| crystal | space group | method | result |
|---|---|---|---|
| monoclinic Cs3PCl6 | #14 | r2SCAN+rVV10 | number of 5p electrons per cesium atom in filled states 6.0; centroid of the occupied Cs 5p PDOS (E_VBM = 0) -7.33 eV; number of 3p electrons per phosphorus atom in filled states 2.3; number of 3p electrons per chlorine atom in filled states 5.6; centroid of the occupied Cl 3p PDOS (E_VBM = 0) -2.26 eV |
| monoclinic C7H13Cl3HgN2 | #9 | r2SCAN+rVV10 | number of 2p electrons per carbon atom in filled states 3.0; centroid of the occupied C 2p PDOS (E_VBM = 0) -4.59 eV; number of 3p electrons per chlorine atom in filled states 5.6; centroid of the occupied Cl 3p PDOS (E_VBM = 0) -1.21 eV |
| triclinic C2H9N9O | #2 | r2SCAN+rVV10 | number of 2p electrons per nitrogen atom in filled states 3.6; centroid of the occupied N 2p PDOS (E_VBM = 0) -4.76 eV |
| trigonal LiPbNpCl6 | #163 | r2SCAN+U | number of 6s electrons per lead atom in filled states 2.0; centroid of the occupied Pb 6s PDOS (E_VBM = 0) -7.39 eV; number of 6p electrons per lead atom in filled states 1.1; number of 6d electrons per neptunium atom in filled states 1.6; number of 5f electrons per neptunium atom in filled states 4.2; centroid of the occupied Np 5f PDOS (E_VBM = 0) -0.35 eV |
| monoclinic PdPtIn | #11 | r2SCAN | number of 5p electrons per indium atom in filled states 2.1; centre of gravity of the occupied In 5p states with respect to the Fermi energy -4.06 eV |
| cubic Zr6AuBi | #200 | r2SCAN | number of 4d electrons per zirconium atom in filled states 3.2; centre of gravity of the occupied Zr 4d states with respect to the Fermi energy -1.54 eV; number of 5d electrons per gold atom in filled states 9.4; centre of gravity of the occupied Au 5d states with respect to the Fermi energy -5.13 eV; number of 6s electrons per bismuth atom in filled states 1.6; centre of gravity of the occupied Bi 6s states with respect to the Fermi energy -12.07 eV |
| Tl2Ac2NpS6 | C2/m | r2SCAN+rVV10 | number of 6d electrons per neptunium atom in filled states 2.3; number of 5f electrons per neptunium atom in filled states 3.9; centroid of the occupied Np 5f PDOS (E_VBM = 0) -0.65 eV; number of 3p electrons per sulfur atom in filled states 4.6; centroid of the occupied S 3p PDOS (E_VBM = 0) -1.85 eV |
| triclinic C16H12Ag2N8 | #2 | r2SCAN+rVV10 | number of 1s electrons per hydrogen atom in filled states 0.7; centroid of the occupied H 1s PDOS (E_VBM = 0) -5.39 eV |
| hexagonal PrAgSn | #186 | r2SCAN | number of 5p electrons per tin atom in filled states 3.2; centre of gravity of the occupied Sn 5p states with respect to the Fermi energy -2.21 eV |
| orthorhombic La2Ni9Al | #65 | r2SCAN | number of 5d electrons per lanthanum atom in filled states 2.5; centre of gravity of the occupied La 5d states with respect to the Fermi energy -2.82 eV; number of 4f electrons per lanthanum atom in filled states 0.3; centre of gravity of the occupied La 4f states with respect to the Fermi energy -1.81 eV; number of 3d electrons per nickel atom in filled states 8.9; centre of gravity of the occupied Ni 3d states with respect to the Fermi energy -1.79 eV |
| orthorhombic Nb3SiB | #63 | r2SCAN | number of 4d electrons per niobium atom in filled states 4.2; centre of gravity of the occupied Nb 4d states with respect to the Fermi energy -2.55 eV; number of 3p electrons per silicon atom in filled states 2.8; centre of gravity of the occupied Si 3p states with respect to the Fermi energy -3.37 eV; number of 2p electrons per boron atom in filled states 2.4; centre of gravity of the occupied B 2p states with respect to the Fermi energy -3.03 eV |
| tetragonal Ca2BiAs | #123 | r2SCAN+rVV10 | number of 4p electrons per arsenic atom in filled states 4.6; centre of gravity of the occupied As 4p states with respect to the Fermi energy -2.30 eV |
| orthorhombic CsYBeTe3 | #63 | r2SCAN+rVV10 | number of 5p electrons per cesium atom in filled states 6.0; centroid of the occupied Cs 5p PDOS (E_VBM = 0) -8.63 eV; number of 4d electrons per yttrium atom in filled states 1.8; number of 5s electrons per tellurium atom in filled states 1.7; centroid of the occupied Te 5s PDOS (E_VBM = 0) -10.58 eV; number of 5p electrons per tellurium atom in filled states 4.6 |
| triclinic CuAlBr3Cl | #1 | r2SCAN+rVV10 | number of 3d electrons per copper atom in filled states 9.9; centroid of the occupied Cu 3d PDOS (E_VBM = 0) -0.43 eV; number of 3p electrons per aluminum atom in filled states 1.5; number of 4p electrons per bromine atom in filled states 5.4; centroid of the occupied Br 4p PDOS (E_VBM = 0) -3.37 eV; number of 3p electrons per chlorine atom in filled states 5.5 |
| tetragonal BaCu2Ga2 | #139 | r2SCAN | number of 5p electrons per barium atom in filled states 6.0; centre of gravity of the occupied Ba 5p states with respect to the Fermi energy -13.70 eV; number of 3d electrons per copper atom in filled states 9.7; centre of gravity of the occupied Cu 3d states with respect to the Fermi energy -3.33 eV; number of 4s electrons per gallium atom in filled states 1.5; centre of gravity of the occupied Ga 4s states with respect to the Fermi energy -6.16 eV |
| monoclinic Ni3Pd4Cu2 | #12 | r2SCAN | number of 3d electrons per nickel atom in filled states 8.7; centre of gravity of the occupied Ni 3d states with respect to the Fermi energy -2.03 eV; number of 4d electrons per palladium atom in filled states 9.4; centre of gravity of the occupied Pd 4d states with respect to the Fermi energy -3.08 eV; number of 3d electrons per copper atom in filled states 9.8; centre of gravity of the occupied Cu 3d states with respect to the Fermi energy -2.62 eV |